First-principles data

Cs2VBr4Cl2 (Fmmm)
functional: r²SCAN+U+rVV10 shifted to the HSE06 gap
theoretical onset above band gap: 0.46 eV
onset of direct absorption at 10 per μm: 2.14 eV
direct absorption at 589 nm: 4.7 per μm
efficiency of an ideal solar cell 0.5 μm thick by direct absorption: 17.6 %

HfAg2Au (I4/mmm)
functional: r²SCAN
bulk modulus: 139 GPa

Cu(C4H4N2)(SCN) (P21)
functional: r²SCAN+rVV10
electrons per atom (filled shells, H 1s): 0.6
band centre from the valence band top (filled shells, H 1s): -7.36 eV
electrons per atom (filled shells, S 3p): 4.4
band centre from the valence band top (filled shells, S 3p): -4.23 eV

TaNbIr6 (P-3m1), 2 + 2 superlattice
functional: LAK
remark: doubtful: it includes the strain energy of another functional's geometry
energy of formation: -0.7 eV/atom

Cs₂LuGaO₄ (Cc)
functional: r²SCAN
volume: 23 Å³/atom

Ca₃Cu₆Ga₂ (Im3̄m)
functional: r²SCAN
states at the Fermi level: 0.57 per eV per atom

La₃Ni₂IrZn₃ (P6̄2m)
functional: r²SCAN
absorption of a small sphere in water (400 to 700 nm): 18 μm²/μm³
absorption of a small sphere in water (700 to 1350 nm): 4.5 μm²/μm³

CsEuTe3O8 (P-1)
functional: r²SCAN
energy above hull: 0.0 meV/atom
cohesive energy: 4.17 eV/atom
density: 5.61 g/cm³
formation energy with spin-orbit coupling: -1.671 eV/atom

CrRhCl6 (C2)
functional: r²SCAN+U+rVV10
energy above hull: 4 meV/atom
density: 3.47 g/cm³

Ba₂Mn₂O₅ (Pbam)
functional: r²SCAN+U
highest phonon frequency: 658 cm-1
highest longitudinal phonon frequency at gamma: 656 cm-1
mean phonon frequency: 291 cm-1
Debye temperature of the mean phonon frequency: 558 K
widest phonon gap: 16 cm-1
zero point energy: 54.1 meV/atom

SbB₃O₆ (C2), evaluated at temperature T = 600 K
functional: r²SCAN
median speed (heat carriers along the best direction): 3.3 km/s

Co₃PtNi₂ (P2/m)
functional: GGA-PBEsol
energy of formation: 0.0 eV/atom

CoPt3 (Pmmm)
functional: r²SCAN
field gradient Vzz (Co): -5.72 ×10²¹ V/m²
quadrupole coupling size (Co): 58.1 MHz
highest NQR line (Co): 12.4 MHz

CsHgPo (Immm)
functional: r²SCAN+rVV10
interband ε2 (0.5 eV): 6.4
interband ε2 (0.75 eV): 4.2
interband ε2 (1 eV): 3.2
interband ε2 (1.25 eV): 3.3
interband ε2 (1.5 eV): 4.8
interband ε2 (2 eV): 6.3

Tb₃CuSiSe₇ (#173), Cu-on-Tb antisite defect, defect formation energy minimized over growth conditions
functional: r²SCAN with HSE06 band edges
formation energy with Fermi level in mid gap: 0.81 eV

SrCaMnWO₆ (F4̄3m)
functional: r²SCAN+U
density: 5.99 g/cm³

Mg₅In₃ (Cmmm)
functional: r²SCAN
width of hyperbolic range: 0.00 eV
mean interband ε2 from 800 to 2500 nm: 52

SrSn₄Se₆ (P1)
functional: r²SCAN+rVV10
bulk over shear modulus: 1.88
longitudinal sound speed: 2.77 km/s
transverse sound speed: 1.55 km/s
mean sound speed: 1.72 km/s
Debye temperature: 166 K
minimum lattice thermal conductivity: 0.34 W/(m K)

La₅Fe₂B₆ (R3̄m)
functional: r²SCAN
remark: metallic, and in good metals electrons carry most of the heat
bulk over shear modulus: 1.09
longitudinal sound speed: 4.52 km/s
transverse sound speed: 2.91 km/s
mean sound speed: 3.19 km/s
Debye temperature: 366 K
minimum lattice thermal conductivity: 0.85 W/(m K)

Cs₃RbCr₃GeBr₆Cl₆ (R3̄m)
functional: r²SCAN+rVV10
net moment: 0.6 μB/atom

CoRu (Pmma), (101) surface plane, outermost layer Co, subsurface Ru
functional: r²SCAN
surface energy: 2.7 J/m2

CaGe₂VO₇ (C2)
functional: r²SCAN+U and HSE06
largest longitudinal e: 1.67 C/m²
largest longitudinal d: 20.0 pC/N
largest shear d: 46.7 pC/N
size of hydrostatic d: 3.8 pC/N
largest longitudinal g: 101 mV m/N
largest thickness coupling k2: 9.2 %

Sr₃Sc₂O₅Se (P4/mmm)
functional: GGA-PBEsol
bulk modulus: 90 GPa

BaY₂O₄ (barium yttrium oxide) (Pnma), Cl replacing O (Cl_{O}), 4c site at fractional coordinates (0.38, 0.25, 0.52), growth optimized for forming this defect
functional: r²SCAN with HSE06 band edges
remark: further charges may be stable
formation energy with Fermi level at valence band top (charge +1): -1.75 eV
formation energy with Fermi level at valence band top (charge 0): 3.06 eV